Calculated properties

DFT (r2SCAN) run on CoNi2 (No. 12) finished: states at the Fermi level = 1.19 per eV per atom
rVV10 run on C12H4F4Cl2O2 (No. 2), at 3 GPa finished: lowest optical phonon at the zone centre (negative if imaginary) = 56.01 cm⁻¹
DFT (r2SCAN) run on Zr2Ru3NiSi2Ge (Amm2) finished: lattice constant a = 3.823 Å, lattice constant b = 10.72 Å, lattice constant c = 6.636 Å, density = 8.222 g/cm³, mean distance to the nearest neighbour = 2.494 Å
DFT (LDA) run on Y2RuIr3Si4 (No. 21), substitutional antimony on the silicon site (SbSi) (site 2 of 3), 1 in 12 finished: density of states within about 0.4 eV of the Fermi level = 0.467 states/eV per atom
r²SCAN with HSE06 band edges run on RbSn2(PO4)3 (R-3), Ni on Sn's site, site 6c at 0 0 0.15 (remark: further charges may be stable) finished: emission width at 300 K (hole capture at charge -2) = 0.65 eV
hybrid DFT (HSE06) run on Cu2HgGeS3Se (No. 8) finished: electron effective mass = 0.13 m_e
r²SCAN+rVV10 shifted to the HSE06 gap run on RbAg3GeS4 (No. 11) finished: calculated onset above band gap = 0.33 eV, onset of direct absorption at 10 per μm = 3.48 eV, direct absorption at 589 nm = 0.00 per μm, efficiency of an ideal solar cell 0.5 μm thick by direct absorption = 11.1 %
DFT (r2SCAN) run on Ba2Mg2Zn3 (No. 12) finished: states at the Fermi level = 0.63 per eV per atom
DFT (r2SCAN) run on Y4InGaO (No. 63) finished: plasmonic quality −ε1/ε2 at 633 nm = 0.12, sunlight absorbed by an opaque piece = 48 %, daylight through a 10 nm film = 37 %, width of hyperbolic range = 0.00 eV, mean interband ε2 from 800 to 2500 nm = 31
r²SCAN+rVV10 run on Ba6As2P (P21/c) finished: cohesive energy = 3.62 eV/atom, density = 4.24 g/cm³
r²SCAN+rVV10 run on Rb2PrSmSe4 (No. 10) (remark: 4f levels left out) finished: energy above hull = 2 meV/atom, density = 5.04 g/cm³
r²SCAN+rVV10 run on ordered Ba0.25Sr0.5Ca0.25Se (No. 10) finished: energy above hull = 40 meV/atom, cohesive energy = 4.73 eV/atom, density = 4.51 g/cm³
DFT (r2SCAN) run on Cd2TeO5 (No. 15), (11-2)-oriented surface (remark: perhaps lowered by a distortion) finished: surface energy = 0.81 J/m2
DFT (r2SCAN) run on amorphous Cu69Hf31 alloy (remark: a learned potential made the glass) finished: Kubo-Greenwood resistivity at 300 K = 165 μΩ cm
HSE06 + spin-orbit coupling run on Nb2Ir2InSb (No. 122) finished: undoped Seebeck coefficient (600 K) = -134 μV/K, undoped Seebeck coefficient (900 K) = -152 μV/K
TM run on Fe3Ga (No. 71), -1% uniaxial strain along [010] finished: magnetic moment = 1.77 μB/atom
r²SCAN+rVV10 run on Sc2Sn2O5 (No. 100) finished: volume = 14.4 Å³/atom
WC run on NbRu3Al2 (No. 65) finished: calculated band gap = 0.00 eV
r²SCAN+rVV10 run on BaS (No. 194) finished: electrons per atom (filled shells, Ba 5p) = 6.0, band centre from the valence band top (filled shells, Ba 5p) = -12.07 eV, electrons per atom (filled shells, S 3p) = 5.5, band centre from the valence band top (filled shells, S 3p) = -1.20 eV
r²SCAN+rVV10 run on Sr8Sb4OF2 (No. 139) finished: formation energy = -2.13 eV/atom
DD-PBE0 run on Cd2Mg2S3Se (Pmm2) finished: calculated band gap = 3.17 eV
DFT (r2SCAN) run on La2Ni4PtAs3 (No. 115) finished: permittivity at 633 nm (ε1) = -0.96, permittivity at 633 nm (ε2) = 16
DFT-PBEsol run on CaCu3S3 (No. 148), substitutional magnesium on the calcium site (MgCa), 1 in 4 finished: density of states within about 0.4 eV of the Fermi level = 0.626 states/eV per atom
SOGGA run on zircon-type YVO4 finished: mean electronic relative permittivity = 4.290, long-wavelength refractive index (mean over directions) = 2.071, birefringence (extraordinary less ordinary index) = 0.209 [experiment: refractive index 1.97 (at 800 nm), size of the birefringence 0.2268 (single crystal, at 589 nm, positive uniaxial)]